Computed values

We ran HSE06 on monoclinic C8H12N2O6 in No. 4 and found that its theoretical minimum direct band gap is 5.93 eV and its theoretical band gap with SOC is 5.90 eV. We ran r²SCAN+rVV10 on non-crystalline Se-Te-Ge (23 at.% Te and 22 at.% Ge, balance Se) (remark: a learned potential made the glass) and found that its mean Born charge of Ge is 2.46 e, its mean Born charge of Se is -1.15 e and its mean Born charge of Te is 0.42 e. When Sr2ZnIrO6 in I4/m is calculated with r²SCAN, the volume per atom is 12.3 Å³ per atom. When cubic NiRh2S4 in No. 227 is calculated with HSE06, the theoretical E_gap is 0.60 eV. When cubic TiIrAgCu in No. 216 is calculated with PET-OMAD-S (machine-learned potential), the lowest q = 0 optical phonon frequency ν_opt (minus sign if imaginary) is 124.7 1/cm. We ran r²SCAN+rVV10 on Rb2MgP2Se6 in P21/c and found that its first-neighbor distance r(P–Se) is 2.18 Å, its first-neighbor distance r(Mg–Se) is 2.74 Å and its first-neighbor distance r(Rb–Se) is 3.46 Å. We ran r²SCAN on orthorhombic Ca2Rh2In in No. 71 and found that its electron occupation of the 4d subshell per rhodium atom is 8.7, its E_F-referenced center of mass of the occupied Rh 4d partial DOS is -1.95 eV, its electron occupation of the 5s subshell per indium atom is 1.4, its E_F-referenced center of mass of the occupied In 5s partial DOS is -5.89 eV, its electron occupation of the 5p subshell per indium atom is 2.3 and its E_F-referenced center of mass of the occupied In 5p partial DOS is -2.58 eV. When monoclinic CaCo4O8 in No. 12 is calculated with r²SCAN+U, the bulk modulus divided by modulus of rigidity is 1.77, the longitudinal sound velocity v_L is 6.42 km s⁻¹, the transverse speed of sound is 3.64 km s⁻¹, the average speed of sound is 4.05 km s⁻¹, the Debye temp. is 534 K and the theoretical minimum κ_L is 1.5 W/m-K. We ran r²SCAN on tetragonal Sr2CuIn8 in No. 123 (remark: metallic, and in good metals electrons carry most of the heat) and found that its bulk modulus divided by modulus of rigidity is 2.12, its longitudinal sound velocity v_L is 3.22 km s⁻¹, its transverse speed of sound is 1.73 km s⁻¹, its average speed of sound is 1.93 km s⁻¹, its Debye temp. is 194 K and its theoretical minimum κ_L is 0.42 W/m-K. We ran r²SCANh on tetragonal BaAu2O4 in No. 88 and found that its theoretical E_gap is 2.76 eV. When 4Hb-TaS2 (ε_biax = -2.25% in the (11-20) plane, all other strains zero) is calculated with r²SCAN+D3(BJ), the near-Fermi-level density of states (DOS, window half-width ≈ 0.4 eV) is 0.489 states/eV per atom, the E_strain is 8.861 meV atom⁻¹ and the average in-plane stress (tensile positive) is -3.484 GPa. We ran r²SCAN+rVV10 on monoclinic Cs4OF in No. 12 and found that its first-neighbor distance r(Cs–O) is 2.79 Å and its first-neighbor distance r(Cs–F) is 2.95 Å. When monoclinic Cd2Hg2SeS2Te in No. 6 (-2% strain applied along the [010] axis) is calculated with Stillinger-Weber (force field), the lowest q = 0 optical phonon frequency ν_opt (minus sign if imaginary) is 50.81 1/cm. We ran r²SCAN on monoclinic Ag5Cu2F12 in No. 12 and found that its rigidity modulus is 14.8 GPa, its Young modulus is 41.3 GPa, its ν is 0.40, its ρ is 5.74 g cm⁻³, its bulk modulus is 62.5 GPa and its A^U is 1.6. When a neutral iron vacancy (VFe) in tetragonal WFePt2 in No. 123 is calculated with r²SCAN, the change in total cell magnetization due to one vacancy is 3.51 μB. We ran r²SCAN on FrGa3 in I-4m2 and found that its dE_g/dP is 38.5 meV/GPa, its theoretical change in band gap per unit volumetric strain is -1.31 eV, its theoretical direct band gap deformation potential ∂E_g,dir/∂ln V is -2.29 eV and its bulk modulus is 34.0 GPa.